Formula  Space group  Theory  Energy above hull [meV/atom]  Cohesive energy [eV/atom]  Density [g/cm³]  Formation energy with spin-orbit coupling [eV/atom]
monoclinic SbAsO4  C2/c, monoclinic  r2SCAN  34  4.15  5.83  -1.349